| crystal | symmetry | theory | result |
|---|---|---|---|
| Al₇Cu | P4/mmm | AM05 | unit cell volume (8 atoms) 122.9 Å³ |
| GeNiZr | Pnma | r²SCAN | cell volume V (Z = 4) 186.5 Å³ |
| Ca₄N₄Ru | P-1 | GGA-PBEsol | cell volume V 266.5 Å³; number of formula units Z 2 |
| SrCu2Al3 | P6/mmm | BEEF-vdW | conventional cell volume (Z = 1) 110.3 Å³ |
| ZrI2 | Pnma | vdW-DF3-opt2 | unit-cell volume (Z = 4) 379.0 Å³ |
| RhAuPb4 | I422 | GGA-PBE | unit cell volume (12 atoms) 297.2 Å³ |
| olivine LiNiO₄P | - | r²SCAN+U | unit-cell volume 274.7 Å³; number of atoms in the cell 28; volume per atom 9.810 Å³ |
| Pt3O8 | R-3 | GGA-PBEsol | volume of the conventional unit cell (hexagonal axes, 33 atoms) 348.0 Å³ |
| Pt5CoAl4 | P4/mmm | PET-OMat-S (machine-learned potential) | unit cell volume 144.1 Å³; number of formula units Z 1 |
| Mg₂TiZn | P4/mmm | HSE | unit cell volume (4 atoms) 71.86 Å³ |
| Re2C | P63/mmc | r²SCAN | volume of the conventional unit cell (6 atoms) 69.06 Å³; volume per atom 11.51 Å³ |
| In4BP5 | R3m | GFN1-xTB (tight binding) | unit cell volume (hexagonal axes) 716.6 Å³; number of formula units Z 3; volume per atom 23.89 Å³ |
| La₂SnZn₂ | Cmmm | r²SCAN | cell volume V 256.7 Å³; number of formula units Z 2; volume per atom 25.67 Å³ |
| SrCu2 | P6/mmm | BEEF-vdW | unit cell volume (3 atoms) 69.55 Å³; volume per atom 23.18 Å³ |
| Ba₄O₁₈Sn₃Sr₂Tc₃ | P4/mmm | HSE | cell volume V (30 atoms) 398.4 Å³ |
| Au₅PPt₄ | Cmcm | r²SCAN | unit cell volume (Z = 4) 656.0 Å³; volume per atom 16.40 Å³ |
| KMgMnF6 | Cccm | r²SCAN+U | conventional cell volume (72 atoms) 988.6 Å³ |
| TaW3 | Immm | EAM (force field) | unit cell volume (8 atoms) 130.4 Å³ |
| CaO₆SrZr₂ | Imm2 | rigid-ion Morse (force field) | unit cell volume 272.6 Å³; number of formula units Z 2 |
| In2AlGaO6 | Cm | GGA-PBE | conventional cell volume 244.7 Å³; number of atoms in the cell 20 |
| SrNi3In3 | Pmmn | GGA-PBE | unit cell volume (14 atoms) 275.0 Å³; volume per atom 19.64 Å³ |
| PaPuO6 | I4/m | r²SCAN | unit cell volume (Z = 2) 287.7 Å³ |
| defect stannite In₂Se₄Zn | I-42m | r²SCAN | cell volume 385.9 Å³; number of formula units Z 2; volume per atom 27.56 Å³ |
| Al2Rh | Pmmm | r²SCAN | volume of the unit cell 84.16 Å³; number of atoms in the cell 6 |
| MnPtSbO6 | Pc | r²SCAN+U | cell volume (Z = 2) 197.8 Å³ |
| Ca₂N | R-3m | r²SCAN | unit cell volume (hexagonal axes, 9 atoms) 215.3 Å³ |
| Rb2GeClBr3 | Immm | r²SCAN | unit cell volume 490.0 Å³; number of formula units Z 2 |
| Xe | Im-3m | PBEsol+D3(BJ)-ATM | volume of the unit cell 113.1 Å³; number of atoms in the cell 2 |
| CdNi | Fd-3m | r²SCAN | unit cell volume (Z = 48) 1462 Å³; volume per atom 15.23 Å³ |
| Sc3NiRu2Sn3 | P-62m | r²SCAN | unit-cell volume 163.3 Å³; number of atoms in the cell 9 |
| Bi₃Li₂Sr₃ | Cmcm | r²SCAN+rVV10 | volume of the conventional unit cell 991.4 Å³; number of formula units Z 4; volume per atom 30.98 Å³ |
| Ba₂GdInTe₅ | Cmc2₁ | GGA-PBEsol | volume of the conventional unit cell 1263 Å³; number of atoms in the cell 36 |